Calculated properties

Crystal	Space group	Theory	Result
AgCu2SnSe4	I-42m	DFT (r2SCAN)	elastic constant (C11) 74.8 GPa; elastic constant (C12) 55.4 GPa; elastic constant (C13) 55.0 GPa; elastic constant (C33) 76.8 GPa; elastic constant (C44) 22.8 GPa; elastic constant (C66) 26.9 GPa
YSn3S6	P21/m	DFT (r2SCAN)	elastic constant (C11) 80.9 GPa; elastic constant (C12) 29.7 GPa; elastic constant (C13) 17.2 GPa; elastic constant (C22) 106 GPa; elastic constant (C23) 24.4 GPa; elastic constant (C33) 40.2 GPa
C12H12CrO6	R3	r2SCAN+rVV10	elastic constant (C15) -2.1 GPa
Ba3Mo2O8	C2	r2SCAN+U	elastic constant (C44) 21.3 GPa; elastic constant (C55) 28.4 GPa; elastic constant (C66) 26.7 GPa; elastic constant (C15) 0.9 GPa; elastic constant (C25) -8.7 GPa; elastic constant (C35) -5.0 GPa
LiMoO2(AsO4)	Pna2_1	DFT (r2SCAN)	elastic constant (C44) 54.0 GPa; elastic constant (C55) 55.6 GPa; elastic constant (C66) 54.2 GPa
YRuIr	Imma	DFT (r2SCAN)	elastic constant (C44) 65.3 GPa; elastic constant (C55) 67.5 GPa; elastic constant (C66) 46.7 GPa
Ir4PdB4	P-1	DFT (r2SCAN)	elastic constant (C44) 85.7 GPa; elastic constant (C55) 83.5 GPa; elastic constant (C66) 58.9 GPa; elastic constant (C14) 9.6 GPa; elastic constant (C15) 23.9 GPa; elastic constant (C16) 1.5 GPa
Zr2W4Al3C3	C2/c	DFT (r2SCAN)	elastic constant (C11) 381 GPa; elastic constant (C12) 87.9 GPa; elastic constant (C13) 135 GPa; elastic constant (C22) 362 GPa; elastic constant (C23) 136 GPa; elastic constant (C33) 377 GPa
Y2NiIrIn4	Amm2	DFT (r2SCAN)	elastic constant (C11) 124 GPa; elastic constant (C12) 95.2 GPa; elastic constant (C13) 68.7 GPa; elastic constant (C22) 145 GPa; elastic constant (C23) 69.6 GPa; elastic constant (C33) 139 GPa
BaBe13	Fm-3c	DFT (r2SCAN)	elastic constant (C11) 216 GPa; elastic constant (C12) 25.6 GPa; elastic constant (C44) 102 GPa
Mg7Pd2Zn	P3m1	DFT (r2SCAN)	elastic constant (C11) 91.8 GPa; elastic constant (C12) 45.4 GPa; elastic constant (C13) 32.9 GPa; elastic constant (C33) 92.4 GPa; elastic constant (C44) 19.2 GPa; elastic constant (C14) 0.8 GPa
HfZrSn	P-62m	DFT (r2SCAN)	elastic constant (C11) 202 GPa; elastic constant (C12) 82.1 GPa; elastic constant (C13) 89.1 GPa; elastic constant (C33) 146 GPa; elastic constant (C44) 70.5 GPa